CuGeF4 (C2/c, no. 15), at 3 GPa by optB86b-vdW -> magnetic moment per atom 0.17 μB/atom
Pt6Si5 (P2_1/m, no. 11) by r2SCAN -> average phonon frequency of the Pt atoms 114 cm^-1, average phonon frequency of the Si atoms 310 cm^-1